Calculated properties

CaZrGe₂O₇ (C2) was studied in r2SCAN, where its largest component of the Pockels tensor equals 6.02 pm/V, its largest product of the cubed refractive index and the Pockels coefficient equals 37.8 pm/V and its highest n³r normalized by the relative permittivity in the field direction equals 2.03 pm/V.

Within r²SCAN and r²SCAN+rVV10, arsenious oxide (P2₁) is found to have a largest component of the Pockels tensor of 0.97 pm/V, a largest product of the cubed refractive index and the Pockels coefficient of 7.32 pm/V and a highest n³r normalized by the relative permittivity in the field direction of 0.93 pm/V.

ordered Sr₀.₅Ca₀.₅As (P6̄2m) was studied in r²SCAN and r²SCAN+rVV10, where its largest component of the Pockels tensor equals 0.22 pm/V, its largest product of the cubed refractive index and the Pockels coefficient equals 3.47 pm/V and its highest n³r normalized by the relative permittivity in the field direction equals 0.36 pm/V.

Within r2SCAN, silver metaborate (I4̄2d) is found to have a largest component of the Pockels tensor of 1.34 pm/V, a largest product of the cubed refractive index and the Pockels coefficient of 12.0 pm/V and a highest n³r normalized by the relative permittivity in the field direction of 0.95 pm/V.

sodium orthothiostannate (P4̄2₁c) was studied in r2SCAN, where its largest component of the Pockels tensor equals 1.43 pm/V, its largest product of the cubed refractive index and the Pockels coefficient equals 10.6 pm/V and its highest n³r normalized by the relative permittivity in the field direction equals 1.36 pm/V.

Within r²SCAN and r²SCAN+rVV10, SrCuPS₄ (I4̄) is found to have a largest component of the Pockels tensor of 10.9 pm/V, a largest product of the cubed refractive index and the Pockels coefficient of 127 pm/V and a highest n³r normalized by the relative permittivity in the field direction of 12.3 pm/V.

terbium triformate (R3m) was studied in r2SCAN, where its largest component of the Pockels tensor equals 3.07 pm/V, its largest product of the cubed refractive index and the Pockels coefficient equals 15.8 pm/V and its highest n³r normalized by the relative permittivity in the field direction equals 2.11 pm/V.

Li₂CdSiO₄ (Pmn2₁) was studied in r2SCAN, where its largest component of the Pockels tensor equals 1.30 pm/V, its largest product of the cubed refractive index and the Pockels coefficient equals 7.06 pm/V and its highest n³r normalized by the relative permittivity in the field direction equals 0.95 pm/V.

Within r2SCAN, LiInP2O7 (P21) is found to have a largest component of the Pockels tensor of 0.54 pm/V, a largest product of the cubed refractive index and the Pockels coefficient of 2.27 pm/V and a highest n³r normalized by the relative permittivity in the field direction of 0.36 pm/V.

Li3NbO4 (Pmn21) was studied in r2SCAN, where its largest component of the Pockels tensor equals 1.18 pm/V, its largest product of the cubed refractive index and the Pockels coefficient equals 6.72 pm/V and its highest n³r normalized by the relative permittivity in the field direction equals 0.90 pm/V.

Within r2SCAN, Ba₃Pb₂(BO₃)₃Br (C222₁) is found to have a largest component of the Pockels tensor of 0.46 pm/V, a largest product of the cubed refractive index and the Pockels coefficient of 3.27 pm/V and a highest n³r normalized by the relative permittivity in the field direction of 0.27 pm/V.

Within r²SCAN and r²SCAN+rVV10, Cu₃NbTe₂Se₂ (Cmm2) is found to have a largest component of the Pockels tensor of 1.78 pm/V, a largest product of the cubed refractive index and the Pockels coefficient of 44.2 pm/V and a highest n³r normalized by the relative permittivity in the field direction of 4.91 pm/V.